Simulation summary

Within r2SCAN+rVV10, Ti$_5$Si$_2$Sb$_2$ [Cmce] is found to have a −ΔE for reaction with Mg(s) of 0.45 eV per Mg atom and a first-step magnesium uptake by weight of starting material of 4.5 %.